crystal & space group & system & theory & remark & electron effective mass m* [m₀] \\
\hline
SrCmIO$_6$ & P-31c & - & r2SCAN & - & 0.66 \\
caesium lead bromide & Cmcm & - & r2SCAN+D3(BJ) & - & 0.64 \\
K$_2$PbCd$_2$Te$_4$ & C2/m & - & r2SCAN & - & 0.30 \\
MgMnTeO$_6$ & P312 & under an applied pressure of 8 GPa & PBEsol & not the ground state & 0.84 \\